First-principles data

L12 TiCo₃ (space group Pm3̄m); r2SCAN; maximum on-site magnetic moment: 1.33 Bohr magnetons; μ_0M_s: 0.71 T; magnitude of the spin polarisation of the Fermi-level density of states: 93 %